First-principles data

TiTaCu2 in Fm-3m | DFT (LDA) | volume of the conventional unit cell (16 atoms) 222.0 Å³